Calculated properties

At the r2SCAN+rVV10 level, La4PdSe2S (P2/m) shows a shear modulus of 30.7 GPa, a Young's modulus of 80.8 GPa, a Poisson ratio of 0.32, a density of 6.44 g/cm³, a hydrostatic bulk modulus of 72.6 GPa and a universal anisotropy index of 0.62.
At the r2SCAN+rVV10 shifted to the HSE06 gap level, LaAmCl6 (P-6) shows an onset of direct absorption at 1 per μm of 2.92 eV, a calculated onset above band gap of 0.09 eV, an onset of direct absorption at 10 per μm of 2.96 eV, a direct absorption at 589 nm of 0.00 per μm and an efficiency of an ideal solar cell 0.5 μm thick by direct absorption of 3.9 %.